Calculated properties

1. Sb2Te2S [R-3m], temperature: 600, bands: hse06, doping: 19: r²SCAN's bands fitted to HSE06's (with spin-orbit coupling) band gap of the bands used, in HSE06 with spin-orbit coupling, negative for an overlap 0.27 eV